Computed values

compound & symmetry & method & energy of Mn²⁺'s emission from r2SCAN+U [eV] \\
\hline
CaZr(BO$_3$)$_2$ & R$\bar{3}$ & r²SCAN+U, scaled to measurement & 2.24 \\
Li$_3$Zn$_2$SbO$_6$ & C2/m & r²SCAN+U, scaled to measurement & 1.52 \\